orthorhombic Y-Au-Al compound YAuAl(101) surface (No. 62), outermost layer Y2Au, subsurface Al
functional: r2SCAN meta-GGA
γ_surf: 1.17 J m⁻²

MgHg4S5 (I-4m2), (001) surface, ending in half a plane of Hg over S, Hg, S and Mg, from the bulk band edges
functional: r2SCAN+rVV10
surface IP: 5.65 eV

tetragonal La-Ag-Zn-Al compound La2AgZn4Al3 (No. 115)
functional: r2SCAN meta-GGA
mean Bader atomic volume of lanthanum: 23.4 Å^3
mean Bader atomic volume of silver: 22.4 Å^3
mean Bader atomic volume of zinc: 21.7 Å^3
mean Bader atomic volume of aluminum: 15.5 Å^3

monoclinic SrTiSi2O7 (No. 5)
functional: r2SCAN meta-GGA
hole eff. mass (21° from [10−1]): 1.7 m_e
hole eff. mass (2° from [101]): 3.6 m_e
hole effective mass along the b axis: 6.5 m_e